Calculated properties

r²SCAN+rVV10 with HSE06 band edges gives F on Te's site in HgCd7Te8 [F-43m] (site 16e at 0.87 0.87 0.87) a transition level above valence band (+1/-1) of 0.83 eV and a transition level below conduction band (+1/-1) of 0.45 eV.
r²SCAN gives V4WMn [P2/m] a density of 9.01 g/cm³.
r²SCAN predicts that AlMnRu2 [Fm-3m] has a magnetisation μ0M in r2SCAN of 0.00 T.
HSE06 predicts that SnSrO3 [C2221] has a computed widest gap near the Fermi level of 3.773 eV and a computed gap between filled and empty levels of 3.773 eV. In the lab, SnSrO3 (perovskite, Pnma) shows an optical gap of 4.06 eV.